First-principles data

Within PET-OMAD-S (machine-learned potential), niobium phosphide [I4_1md, no. 109] is found to have a unit cell volume (8 atoms) of 124.6 Å³.